DFT results

monoclinic Sr2MnMoO6; r2SCAN+U; total magnetic moment 0.00 μB per formula unit
Hg2Fe2OF6 (No. 227); PBE+U; total magnetic moment 0.00 μB per formula unit